Computed values

According to r²SCAN+rVV10, NaF(100)/InGaO3(10-12) has a work of separation of 0.835 J/m², a shortest distance across of 2.18 Å and an interface dipole of -3.47 eV.
At the PBEsol+DMFT at 600 K with a fixed double counting, paramagnetic level, Co3Pd5 intermetallic [No. 123] (double counting: fixed, kelvin: 600) shows a paramagnet's gap by DMFT of 0.0 eV, a paramagnet's largest lasting local moment along one axis by DMFT of 1.90 μB and a largest instantaneous local moment along one axis by DMFT of 2.01 μB.
According to r²SCAN+rVV10, C4H20B20Te4 [No. 2] has an elastic constant (C45) of -3.9 GPa, an elastic constant (C46) of -2.0 GPa and an elastic constant (C56) of 0.3 GPa.
According to r2SCAN, MgCoAs [Pnma] has a field gradient Vzz (Mg) of -0.87 ×10²¹ V/m², a field gradient's asymmetry (Mg) of 0.31, a quadrupole coupling size (Mg) of 4.17 MHz, a highest NQR line (Mg) of 1.23 MHz, a field gradient Vzz (Co) of 4.27 ×10²¹ V/m² and a field gradient's asymmetry (Co) of 0.79.
At the r2SCAN level, HfAgIn2 [P4/mmm] shows a nearest neighbours (Ag–In) of 3.05 Å and a nearest neighbours (Hf–In) of 3.05 Å.
At the r2SCAN level, Cs2CdTiO4 (cesium cadmium titanium oxide) [No. 82] shows a density of 5.003 g/cm³, a mean distance to the nearest neighbour of 2.184 Å, a lattice constant a of 6.247 Å, a lattice constant c of 8.338 Å and a mean distance from the Cs site to its 4 nearest neighbours of 3.093 Å.
At the r2SCAN level, Ag12Zn2Ga5 intermetallic [No. 12] shows a resistivity times mean free path along worst axis of 14.3 ×10⁻¹⁶ Ω m².
According to r²SCAN+rVV10, K2Ag2PaSe4 [C2/m] has a field gradient Vzz (K) of -0.55 ×10²¹ V/m², a field gradient's asymmetry (K) of 0.09, a quadrupole coupling size (K) of 0.799 MHz, a highest NQR line (K) of 0.400 MHz, a field gradient Vzz (Ag) of -1.17 ×10²¹ V/m² and a field gradient's asymmetry (Ag) of 0.89.
According to r²SCAN+rVV10, melt-quenched amorphous As34In9Se57 (remark: a learned potential made the glass; its conductivities tend to be high) has a Cahill-Pohl minimum thermal conductivity at 300 K of 0.27 W/(m K), a Cahill-Pohl minimum thermal conductivity at high temperature of 0.28 W/(m K), a longitudinal speed of sound of 2.27 km/s and a transverse speed of sound of 1.21 km/s.
At the r²SCAN+rVV10 level, the (001) surface of Mg2HgZn2Se5 [I-4m2] (ending in half a plane of Hg over Se, from the bulk band edges) shows a surface ionization energy of 5.6 eV.
At the PBEsol level, TiNi6Si [P4/mmm] shows a density of states within about 0.2 eV of the Fermi level of 0.403 states/eV per atom.
According to r²SCAN+rVV10 shifted to the HSE06 gap, Ca7SeCl12 [No. 148] has a refractive index at 589 nm (across c) of 1.71 and a refractive index at 589 nm (along c) of 1.72.